Simulation summary

At the vdW-DF3-opt1 level, Rb2InBiCl6 (R3) (remark: doubtful: it relaxed to a cell whose proportions differ from the given one's by over 8%) shows a formation energy per atom of -1.55 eV/atom. At the r²SCAN level, Sc3Fe2Si4 (C2/m) shows a modulus of rigidity of 77.8 GPa, an E of 189 GPa, a Poisson's ratio (μ) of 0.22, a density of 4.21 g cm⁻³, a bulk modulus of 110 GPa and a universal elastic anisotropy index of 0.25.